Simulation summary

Compound; Space group; System; Functional; Result
CaSbO₂Cl; P2₁/m; (001) in-plane biaxial strain of +2%, no out-of-plane cell relaxation; HSE06; calculated E_g (direct) 4.884 eV
La₃Ag₄Sn₂; C2/m; -; r²SCAN; electronic DOS at the Fermi energy 0.28 per eV per atom
spinel cadmium indium oxide; Fd3̄m; p-type transport; HSE06+SOC; "thermopower S with 1e+18 carriers/cm³ at 600 K 894 uV/K; thermopower S with 1e+19 carriers/cm³ at 600 K 696 uV/K; thermopower S with 1e+20 carriers/cm³ at 600 K 497 uV/K; thermopower S with 1e+21 carriers/cm³ at 600 K 299 uV/K"
MgHfN₂; I4₁/amd; n-type carriers; r2SCAN+SOC; "thermopower S with 1e+18 carriers/cm³ at 600 K -457 uV/K; thermopower S with 1e+19 carriers/cm³ at 600 K -263 uV/K; thermopower S with 1e+20 carriers/cm³ at 600 K -99 uV/K"
Ba₄Pt₃Zn; Pmm2; -; r²SCAN; "ε_1 at 633 nm 3.6; imaginary part of the dielectric function at 633 nm 14"
Ru₂FeAl; Fm3̄m; -; r²SCAN; bulk modulus B_0 232 GPa
polar orthorhombic hafnium(IV) oxide; -; B hopping between interstitial positions, 3+ charge state; HSE06; migration barrier along [0 0 1] 0.74 eV
FrCdCl₃; Pm3̄m; -; GGA-PBEsol; mean atomic volume 29 Å³ per atom